Calculated properties

[r2SCAN+rVV10] Ca4Pt3Bi8 in P-4m2: width of hyperbolic range = 0.00 eV, mean interband ε2 from 800 to 2500 nm = 47